Formula & Symmetry & Method & Energy separation between the two highest valence bands [eV] \\
\hline
Ba₂TiO₃(TeO₃) & R3 & r²SCAN & 1.59 \\
Ba2UO2(PO4)2 & C2/m & r²SCAN & 0.07 \\
KAg₂GaF₆ & P2₁/c & r²SCAN & 0.00 \\
C₁₂H₁₉Cl₃N₂O & P1 & r2SCAN+rVV10 & 0.01 \\
Rb2Cd3Br8 & C2/m & r2SCAN+rVV10 & 0.07 \\
CdVSbO₆ & P3̄1c & r²SCAN & 0.10 \\
Li₃Tb₂ErSe₆ & C2/m & r²SCAN & 0.01 \\
SrHf(PO4)2 & C2/c & r²SCAN & 0.00 \\
Sr₃MgSiN₄ & Pnna & r²SCAN & 0.00 \\
AgMgAsO4 & I-4 & r²SCAN & 0.44 \\
C₁₆H₁₂N₂O & P1 & r2SCAN+rVV10 & 0.01 \\
Ba₃Zn₅Sc₂O₁₁ & F4̄3m & r²SCAN & 0.00 \\
InBF4 & Pnma & r²SCAN & 0.00 \\
CaPrO(BO3) & Pnma & r²SCAN & 0.15 \\
Ag6TaVS8 & P-4m2 & r2SCAN+rVV10 & 0.00 \\
Pr₄N₂Te₃ & Pnma & r2SCAN+rVV10 & 0.00 \\